Simulation summary

DFT (r2SCAN) predicts that a neutral Ag vacancy in Ag2PdCr2S6 in C2/m (Ag-rich) has a formation energy before relaxation of 0.91 eV. DFT (r2SCAN) predicts that Ni6SnTa in P4/mmm, #123 has a calculated Eg (with SOC) of 0.00 eV. r²SCAN+rVV10 predicts that Si3As11 in Pm has a mass density of 4.57 g/cm3, an E_compound − E_competing phases of 30 meV per atom and a cohesive energy of 3.47 eV per atom. r²SCAN+rVV10 with HSE06 band edges predicts that antisite S on the Se sublattice (SSe) in Janus SSeSn (growth conditions giving the lowest defect formation energy) (remark: further charges may be stable) has a defect formation energy E^f for a mid-gap Fermi level of -0.10 eV. DFT (r2SCAN) gives B2Ni8PtSi4 in I-42m, #121 a ρλ along the worst axis of 48.2 ×10⁻¹⁶ Ω m². DFT (PBEsol) gives ordered Ge0.5Si2.5N4 in F-43m, #216 a lowest optical-branch frequency at the BZ center (negative for an imaginary mode) of 282.9 cm-1, a lattice thermal conductivity at room temperature, averaged over x, y and z of 80.73 W/m-K and an orientation-averaged phonon thermal conductivity at room temperature for isotopically pure material of 86.13 W/m-K. r²SCAN+rVV10 gives a-Se0.5Te0.38Ge0.12 (remark: a learned potential made the glass) a ρ of 4.88 g/cm3. DFT (r2SCAN) gives Mg3HfNi8 in R3m an unscreened Drude ħω_p of 3.87 eV, a minimum principal-axis bare plasma energy ħω_p,min of 3.80 eV, a ħω of the lowest plasmon of 10.23 eV, a plasmonic FOM (−Re ε/Im ε) at 633 nm of 0.53, a fraction of incident sunlight absorbed by an opaque specimen of 35 % and a T_vis of a 10 nm film of 28 %. DFT (r2SCAN) gives Ag3Au2La4Zn3 in Fmm2, #42 a formation energy per atom of -0.52 eV per atom. r²SCAN+D3(BJ)+SOC gives PoTi in P63/mmc, #194 (remark: doubtful: it includes the strain energy of another functional's geometry) a formation energy per atom of -0.13 eV per atom. DFT (r2SCAN) predicts that CsInS2 in C2/c, #15 has a V/N of 35.4 Å^3/atom. DFT (r2SCAN) gives PrInO3 in Pnma (remark: without LO-TO splitting) an ω_max(Γ) of 614 cm-1. r²SCAN with HSE06 band edges predicts that a TaPd3/ZnO (0001) stack (remark: this method failed its lab check) has an n-type SBH of -0.06 eV and a p-type SBH of 2.56 eV. DFT (r2SCAN) predicts that tetragonal perovskite O3PbTi (at 600 kelvin) has a Λ_median of heat-carrying phonons of 6.0 nm, a median vg (heat carriers) of 2.9 km s⁻¹ and a median relaxation time of heat-carrying phonons of 3.4 ps. r²SCAN+rVV10 gives AlBaBi2Li in I-4m2, #119 a main component Vzz of the EFG tensor at Bi of -49.3 ×10²¹ V/m², a η of the EFG at Bi of 0.29, a Bi quadrupolar coupling constant CQ (absolute value) of 503 MHz and a highest Bi NQR frequency of 83.3 MHz. rev-vdW-DF2 predicts that Mo2Se8TaV in P3m1, #156 has a V/N of 20.8 Å^3/atom. DFT (r2SCAN) predicts that ordered AgGa0.5Al1.5 in P21/m, #11 has a plasma frequency ωp of 5.58 eV, an rms Fermi velocity ⟨v_F²⟩^(1/2) of 9.30 ×10⁵ m/s, a resistivity–mean free path product (ρλ) of 15.6 ×10⁻¹⁶ Ω m², a minimum plasma frequency of 4.52 eV, a highest plasma frequency ωp in any direction of 6.72 eV and a product of bulk resistivity and mean free path (ρ0λ) along the optimal axis of 11.1 ×10⁻¹⁶ Ω m². DFT (r2SCAN) predicts that MoP2Ti in Imm2, #44 has a Mo quadrupolar coupling constant CQ (absolute value) of 2.53 MHz and a highest Mo NQR frequency of 0.681 MHz. r²SCAN+U+rVV10 gives PbMnO3 in R-3c a calculated energy gap of 0.00 eV. r²SCAN+rVV10 predicts that a (103)-oriented Ag2BePbS4 surface in I-4, #82 (remark: may be polar) has an E_surf of 0.59 J/m^2. DFT (r2SCAN) predicts that AcK2O4Sr in P2/m, #10 has a net magnetization of 0.12 μB/atom. PET-MAD-S 1.6 (machine-learned potential) gives CRu6Sc2 in Fm-3m, #225 an elastic stiffness coefficient c11 of 153.6 GPa, an elastic stiffness coefficient c12 of 236.7 GPa and an elastic stiffness coefficient c44 of 82.30 GPa. r²SCAN+U shifted to the HSE06 gap predicts that AlF6Fe in R-3, #148 has an optical absorption edge at 1 μm⁻¹ (direct transitions only) of 5.63 eV, a calculated energy difference ΔE (absorption onset minus band gap) of 0.01 eV, an optical absorption edge at 10 μm⁻¹ (direct transitions only) of 5.68 eV, a coefficient of direct absorption for 589 nm light of 0.00 per μm and an ideal solar cell efficiency for a 0.5 μm thick absorber with direct absorption only of 0.0 %. HSE06+D3(BJ) predicts that Sb3ScSe4Te2 in Pm, #6 has a calculated energy gap of 0.73 eV.